| Compound | Symmetry | System | Functional | Result |
|---|---|---|---|---|
| NiSnF6 | R-3 | -3% uniaxial strain along [0001], other dimensions held | MACE-MPA-0 (machine-learned potential) | lowest zone-center optical phonon frequency (negative if imaginary) 129.8 cm-1 |
| NaAgRuCl6 | P-31c | - | r²SCAN | volume per atom 23 Å^3/atom |
| La5Ni2Au | I4/mcm | - | r²SCAN | first-neighbor distance r(Ni–Ni) 2.69 Å; minimum La–Ni interatomic distance 2.93 Å; minimum La–Au interatomic distance 3.32 Å |
| Sr2AgSn2 | C2/m | - | r²SCAN | Re(ε) at 633 nm 7.6; imaginary part of the dielectric constant at a wavelength of 633 nm 18 |
| TlCuZrS3 | Cmcm | - | r²SCAN | E_f -1.2 eV atom⁻¹ |
| AsSeS | P21 | free holes | HSE06 + SOC | maximum PF/τ at room temperature 9.8 ×10¹⁰ W/(m K² s); maximum PF/τ at 600 K 22 ×10¹⁰ W/(m K² s); maximum PF/τ at 900 K 30 ×10¹⁰ W/(m K² s) |
| Sc3Ga5O12 | Ia-3d | Ga on Sc's site | HSE06 | E(4+/2+) - E_VBM 0.47 eV; E_CBM - E(4+/2+) 4.97 eV; E(2+/0) - E_VBM 0.98 eV; E_CBM - E(2+/0) 4.46 eV; E(0/2-) - E_VBM 4.49 eV; E_CBM - E(0/2-) 0.95 eV |
| Sr3Ca3Au4 | Amm2 | - | r²SCAN | density of states at the Fermi level 0.70 per eV per atom |